Cu₄Ni₇Sb₅Sn₃ in Amm2 by r2SCAN meta-GGA → net magnetization 0.0 μB per atom
AgF₆Ni₃O₂ in P3̄m1 by r²SCAN+U → volume 12 Å³/atom
As₄BeCdGe₂ in I4̄, conduction electrons by r²SCAN+SOC (remark: The undoped crystal's own electrons and holes change the coefficient by 10 μV/K or more up to 10¹⁹ per cm³ at 900 K, and the second set's often at heavier doping and lower temperature too. Those values hang on the gap, and on giving electrons and holes the same relaxation time. r2SCAN usually makes a gap too narrow. HSE06 gives these bands a gap of 0.91 eV) → maximum power factor per unit relaxation time (PF/τ) at 300 K 8.4 ×10¹⁰ W/(m K² s), maximum power factor per unit relaxation time (PF/τ) at 600 K 29 ×10¹⁰ W/(m K² s), maximum power factor per unit relaxation time (PF/τ) at 900 K 52 ×10¹⁰ W/(m K² s)
LiNbO3-type zinc metastannate in R3c, (112̄0)-plane biaxial strain: +3%, cell clamped out of plane by DFT (PBEsol) → strain energy 23.63 meV per atom, ⟨σ∥⟩ (tension positive) 10.43 GPa
NaNi₂S₃ in P3̄m1 by r²SCAN shifted to the HSE06 gap → calculated absorption onset relative to the band gap 0.23 eV, E_onset (direct absorption, α = 10/μm) 1.24 eV, direct optical absorption coefficient α at λ = 589 nm 14 per μm, ideal solar cell efficiency for a 0.5 μm thick absorber with direct absorption only 24.7 %
α-cadmium chromate by r2SCAN meta-GGA → principal component of the electric field gradient at the cadmium site 2.93 ×10²¹ V/m², asymmetry parameter η of the Cd EFG tensor 0.86, principal component of the electric field gradient at the chromium site -0.75 ×10²¹ V/m², asymmetry parameter η of the Cr EFG tensor 0.25, absolute value of eQV_zz/h at the chromium nucleus 2.73 MHz, highest ν_NQR(Cr) 1.38 MHz
S₂SnSr₂Te₂ in P2₁/m, holes by r²SCAN+SOC (remark: The undoped crystal's own electrons and holes change the coefficient by 10 μV/K or more up to 10¹⁸ per cm³ at 600 K and up to 10¹⁹ at 900 K, and the second set's often at heavier doping and lower temperature too. Those values, of which some even have their sign reversed, hang on the gap, and on giving electrons and holes the same relaxation time. r2SCAN usually makes a gap too narrow. HSE06 gives these bands a gap of 0.87 eV) → 600 K Seebeck coefficient when doped to 1e+18 carriers per cubic centimeter 413 μV/K, 600 K Seebeck coefficient when doped to 1e+19 carriers per cubic centimeter 318 μV/K, 600 K Seebeck coefficient when doped to 1e+20 carriers per cubic centimeter 146 μV/K, 600 K Seebeck coefficient when doped to 1e+21 carriers per cubic centimeter 36 μV/K
cobalt sulfarsenide in Pmn2₁ by r2SCAN meta-GGA → absolute value of eQV_zz/h at the arsenic nucleus 188 MHz, highest ν_NQR(As) 94.2 MHz, principal component of the electric field gradient at the sulfur site 8.02 ×10²¹ V/m², asymmetry parameter η of the S EFG tensor 0.71, absolute value of eQV_zz/h at the sulfur nucleus 13.5 MHz, highest ν_NQR(S) 7.26 MHz
FeW₃ in P4/mmm by r2SCAN meta-GGA → ρ_calc 16.68 g/cm^3, formation energy ΔEcp relative to the most competing phases 364 meV per atom, cohesive energy of the solid 6.78 eV/atom, D(EF) 0.51 per eV per atom
Mn3Os13 in Amm2, (111) surface by r2SCAN meta-GGA → surface formation energy 2.6 J/m2
C6H6I2N2O in P-1 by r²SCAN+rVV10 → ΔEf -0.2 eV/atom
BaGe₃Ir(001) slab in I4mm, Ir-terminated, with 2 Ge beneath by r2SCAN meta-GGA → work function Φ 5.1 eV